DFT results

V2CuAl intermetallic (space group I4/mmm); r²SCAN; L* 78; CIE 1976 a* coordinate 1; color parameter b* -4; metric chroma C*_ab 4
CsNO3 (space group Pmmn); r²SCAN; m_h* (∥ c) 4.0 m_e; hole eff. mass (b direction) 9.2 m_e
Mg2MnTi3S8 (space group R-3m); r²SCAN; d ln μ/d ln V of the magnetic moment μ 0.12; bulk modulus B 79.8 GPa
gamma-ZrH (space group P42/mmc); r²SCAN; C_abs/V of a small sphere in water (400–700 nm) 17 μm²/μm³; C_abs/V of a small sphere in water (700–1350 nm) 6.1 μm²/μm³
cesium oxide (Cs7O) (space group P-6m2); r²SCAN; interband ε_2 at 0.5 eV 7.7; interband ε_2 at 0.75 eV 2.8; interband ε_2 at 1 eV 1.7; interband ε_2 at 1.25 eV 1.2; interband ε_2 at 1.5 eV 0.77; interband ε_2 at 2 eV 0.56
Ni6SiB2 (space group Immm); r²SCAN; Re ε_r at 633 nm wavelength -5.1; optical dielectric constant (imaginary part, 633 nm) 19
ZnSnSbAs (space group Cc), Sb-site C (CSb), at the defect's most favorable μ limit; r2SCAN+rVV10 with HSE06 band edges; charge-state 0 formation energy (E_F at the VB maximum) 2.85 eV; charge-state -1 formation energy (E_F at the VB maximum) 2.86 eV
ScGeSe3 (space group Cmc21), (010) in-plane biaxial strain of -0.5%; r²SCAN; near-Fermi-level density of states (DOS, window half-width ≈ 0.2 eV) 0.230 states/eV per atom